- NaLi2AsO4 [I-42m]: r²SCAN conventional cell volume 176.8 Å³, number of formula units Z 2
- NbRuNiCu [Pmmm]: HSEsol volume of the unit cell (Z = 1) 51.18 Å³
- tetragonal Nb3Si: r²SCAN conventional cell volume 544.6 Å³, number of formula units Z 8
- B31 nickel monosilicide: r²SCAN volume of the unit cell (Z = 4) 95.14 Å³
- Ba2SrV2O8 [R3m]: r²SCAN unit cell volume (hexagonal axes) 594.8 Å³, number of formula units Z 3, volume per atom 15.25 Å³
- CuAgTi2 [P4mm]: PBE unit-cell volume 63.32 Å³, number of atoms in the cell 4
- PbFe2Ba3O9 [P-3m1]: SevenNet-l3i5 (machine-learned potential) (remark: not the ground state) conventional cell volume (Z = 1) 212.8 Å³
- ThBi2 [P4/nmm]: r2SCAN+rVV10 unit cell volume (Z = 2) 191.0 Å³
- PdRuSi [P4/nmm]: PET-OMat-S (machine-learned potential) (remark: doubtful: it relaxed to a cell whose proportions differ from the given one's by over 8%) unit cell volume 88.34 Å³, number of atoms in the cell 6, volume per atom 14.72 Å³
- Au5Co4 [I4/mmm]: SevenNet-0 (machine-learned potential) unit-cell volume (18 atoms) 276.3 Å³
- Ga4BAs3Sb2 [Cm]: MACE-MPA-0 (machine-learned potential) conventional cell volume (Z = 2) 473.3 Å³
- Ga2Zn2AgCa [P-3m1]: r²SCAN cell volume V (Z = 1) 113.0 Å³
- CdBe3S2Se2 [R3m]: PET-OMat-S (machine-learned potential) cell volume (hexagonal axes, 24 atoms) 442.5 Å³
- MoWSe6 [P4mm]: vdW-DF-cx (remark: doubtful: it relaxed to a cell whose proportions differ from the given one's by over 8%) conventional cell volume 266.1 Å³, number of atoms in the cell 8
- YScO3 (yttrium scandate) [R-3c]: PBE conventional cell volume (hexagonal axes) 382.6 Å³, number of atoms in the cell 30
- HfSiSe (hafnium silicon selenide) [P4/nmm]: PBE cell volume V 110.9 Å³, number of atoms in the cell 6
- B2PSb [R3m]: PET-OMAD-S (machine-learned potential) cell volume (hexagonal axes, 12 atoms) 174.8 Å³
- chalcostibite copper antimony disulfide: MS2 volume of the unit cell 327.2 Å³, number of formula units Z 4, volume per atom 20.45 Å³
- Pu2URb3Se6 [C2/m]: r2SCAN+rVV10 cell volume V 764.4 Å³, number of formula units Z 2, volume per atom 31.85 Å³
- V3BaO8 [P2_1/m]: r2SCAN+U+rVV10 unit cell volume 317.3 Å³, number of formula units Z 2
- cubic rubidium hexafluoromanganate(IV): PBEsol cell volume V 604.1 Å³, number of atoms in the cell 36
- HfAs2 (hafnium diarsenide) [Pnma]: r2SCAN+rVV10 volume of the conventional unit cell 222.6 Å³, number of atoms in the cell 12
- HfTi3Mn2 [P4/mmm]: r²SCAN unit-cell volume 98.04 Å³, number of formula units Z 1, volume per atom 16.34 Å³
- Sc4Y2P2As3Sb [Cm]: r²SCAN volume of the unit cell 532.5 Å³, number of atoms in the cell 24, volume per atom 22.19 Å³